Y2CmN3 (P-3m1) by DFT-r2SCAN => theoretical band gap with SOC 0.00 eV
BaPO3F (P2_1/c), (110) surface, terminated by F over O and O, from the bulk band edges by DFT-r2SCAN => surface electron affinity χ 0.9 eV
rutile-type MnF2 by revTPSS (remark: in its own antiferromagnetic order) => magnetization M 0.0 μB/atom
InSbTe3 (Pnma) by r²SCAN+rVV10 => minimum indium–tellurium bond distance d_min 2.73 angstrom, minimum antimony–tellurium bond distance d_min 2.79 angstrom
IrPCl2 (P3m1) by r²SCAN+rVV10 => ratio of bulk modulus to shear modulus 2.14, longitudinal sound velocity 3.46 km/s, transverse speed of sound 1.86 km/s, mean sound velocity vm 2.07 km/s, Debye temperature 227 K, glass limit of κ_lat 0.54 W/mK
Sn2O3 (R-3), sulfur atom occupying an oxygen lattice site by r²SCAN+rVV10 with HSE06 band edges => E_ZPL (hole capture, initial charge -2) 2.10 eV, lattice reorganization energy λ (h⁺ capture, initial q = -2) 1.04 eV, mean phonon energy of the q → q + 1 hole-capture transition with q = -2 28 meV, lower bound on the HR factor for hole capture at charge -2 37.5, free-to-bound emission peak (radiative hole capture, initial q = -2) 1.06 eV
Ba2InBi2 (Cmc2_1) by r²SCAN+rVV10 => ħω_p 1.84 eV, square root of the mean-square Fermi velocity 3.81 ×10⁵ m/s, λ × ρ0 58.9 ×10⁻¹⁶ Ω m², min. plasma freq. 1.17 eV, largest principal plasma frequency 2.21 eV, resistivity scaling figure of merit ρλ for the best axis 43.8 ×10⁻¹⁶ Ω m²
K5Na3Mo4O16 (P1), neodymium atom occupying a sodium lattice site, 1a position (0.72, 0.38, 0.59), optimal growth conditions for forming this defect by r²SCAN with HSE06 band edges (remark: further charges may be stable) => defect formation energy at the valence band maximum (q = +2) -6.85 eV, defect formation energy at the valence band maximum (q = +1) -2.33 eV, defect formation energy at the valence band maximum (q = 0) 2.67 eV
Y2Cr3O12 (P-1) by DFT-r2SCAN => effective mass of electrons at an angle of 15° to the normal of the (100) plane 3.0 m₀, effective electron mass along a direction 10° from [010] 5.9 m₀, me* (3° from c*) 14 m₀
Fe2Ni5Pt2 (C2/m) by DFT-r2SCAN => volume magnetization μ0M 1.13 T, spin polarization at the Fermi level -61 %
C28H34Cl4Cu2N4O2 (P1) by r²SCAN+rVV10 => mean atoms-in-molecules (AIM) basin volume for N 12.8 Å³, mean atoms-in-molecules (AIM) basin volume for H 6.1 Å³, mean atoms-in-molecules (AIM) basin volume for Cu 11.9 Å³, mean atoms-in-molecules (AIM) basin volume for C 8.8 Å³, mean atoms-in-molecules (AIM) basin volume for O 19.0 Å³, mean atoms-in-molecules (AIM) basin volume for Cl 29.1 Å³
Pd4Zn2GaSn (P4/mmm) by r²SCAN+SOC => formation energy from the elements -0.5 eV/atom
ScNi8Au3 (R3m) by DFT-r2SCAN => magnetization M 0.3 μB/atom
Pb3Sn3S4Se2 (P3m1), uniaxial strain ∥ [0001]: +2% by DFT-PBEsol => atomic volume 26 Å³ per atom
La5Co2Zn2 (Cmce) by DFT-r2SCAN => formation energy from the elements -0.1 eV/atom
Rb2MoCl6 (R-3m) by r²SCAN+U+rVV10 => principal EFG component Vzz at the Rb site 0.58 ×10²¹ V/m², Rb quadrupolar asymmetry parameter ηQ 0.00, absolute value of eQV_zz/h at the rubidium nucleus 1.88 MHz, max. NQR freq. (Rb) 0.942 MHz, principal EFG component Vzz at the Mo site 15.8 ×10²¹ V/m², Mo quadrupolar asymmetry parameter ηQ 0.00
AgCu3Co4O12 (Im-3) by r²SCAN+U => Ag magnetic moment 0.30 μ_B, Cu magnetic moment 0.02 μ_B, Co magnetic moment 0.04 μ_B, O magnetic moment 0.12 μ_B
Bi2S3 (R-3c), (0001) surface, 6.2 Å film by HSE12 => theoretical bandgap 1.9 eV; vs observed: bulk Bi2S3 (phase not stated): band gap 1.3 eV (direct, approximate)
Ba3CoSn2O9 (P-3m1) by r²SCAN+U => per-axis rms displacement of Ba atoms from equilibrium at 0 K 0.035 angstrom, per-axis rms displacement of Co atoms from equilibrium at 0 K 0.041 angstrom, per-axis rms displacement of Sn atoms from equilibrium at 0 K 0.029 angstrom, per-axis rms displacement of O atoms from equilibrium at 0 K 0.060 angstrom
InSe (I4/mmm), electron transport by HSE06 + SOC => Seebeck coefficient α for a doping density of 1e+18/cm³ at 300 K -160 μV/K, Seebeck coefficient α for a doping density of 1e+19/cm³ at 300 K -244 μV/K, Seebeck coefficient α for a doping density of 1e+20/cm³ at 300 K -95 μV/K, Seebeck coefficient α for a doping density of 1e+21/cm³ at 300 K -21 μV/K
MgRuBi (I4/mmm) by DFT-r2SCAN => bulk elastic modulus 77 GPa
MgO2H2(0001) (P-3m1)/MoS2(0001) (P6_3/mmc) by r²SCAN+rVV10 => ideal work of separation 0.310 J/m^2, minimum distance across the interface d_min 2.79 angstrom, interface dipole -0.423 eV
Li3GdAs2 (P-3m1) by DFT-r2SCAN => principal EFG component Vzz at the Gd site -2.01 ×10²¹ V/m², Gd quadrupolar asymmetry parameter ηQ 0.00, absolute value of eQV_zz/h at the gadolinium nucleus 61.8 MHz, max. NQR freq. (Gd) 30.9 MHz, principal EFG component Vzz at the As site 0.95 ×10²¹ V/m², As quadrupolar asymmetry parameter ηQ 0.00
Hg2CdS3 (Cmc2_1), electron transport by r²SCAN + SOC (remark: The undoped crystal's own electrons and holes change the coefficient by 10 μV/K or more up to 10¹⁸ per cm³ at 900 K, and the second set's often at heavier doping and lower temperature too. Those values hang on the gap, and on giving electrons and holes the same relaxation time. r2SCAN usually makes a gap too narrow. HSE06 gives these bands a gap of 1.02 eV) => Seebeck coefficient α for a doping density of 1e+18/cm³ at 900 K -207 μV/K, Seebeck coefficient α for a doping density of 1e+19/cm³ at 900 K -148 μV/K
Gd3NbO7 (Cmcm), neutral Gd vacancy, site 8g at 0.23 0.27 0.25, Gd-rich by DFT-r2SCAN => unrelaxed defect formation energy 15.10 eV, Δμ_tot 6 μ_B
Ag2SO3 (P2_1/c) by DFT-HSE06 => theoretical widest band gap in the vicinity of the Fermi level 3.758 eV, theoretical HOMO-LUMO energy gap ΔEHL 3.758 eV; vs observed: optical gap 3.31 eV (powder, UV-vis diffuse reflectance)
TiPtSi (P6_3mc) by DFT-PBEsol => bulk elastic modulus 177 GPa
Ni4S (P-42_1c) by DFT-r2SCAN => principal EFG component Vzz at the Ni site 4.87 ×10²¹ V/m², Ni quadrupolar asymmetry parameter ηQ 0.15, absolute value of eQV_zz/h at the nickel nucleus 19.1 MHz, max. NQR freq. (Ni) 9.57 MHz, principal EFG component Vzz at the S site 1.01 ×10²¹ V/m², S quadrupolar asymmetry parameter ηQ 0.00
BaNd2Sc2O7 (P4_2/mnm) by DFT-r2SCAN => atomic volume 14 Å³ per atom
P21/m NbSe3(10-1) on P-3m1 La2O3(0001) by r²SCAN+rVV10 (remark: this method failed a lab check: work of separation) => ideal work of separation 0.35 J/m^2
NaCdVO4 (Cmcm), (110) surface, terminated by a half-occupied layer of Cd over O by DFT-r2SCAN => occupied surface-state energy referenced to the valence band top 0.23 eV, average surface stress (fxx + fyy)/2 (positive in tension) -0.4 N/m
Mg6SeS5 (C2/m) by DFT-r2SCAN => Δa/a0 in percent at a ΔV/V0 of 1% 0.33, percent change in lattice parameter b per 1% change in volume 0.34, percentage change in lattice constant c for a volume change of 1% 0.33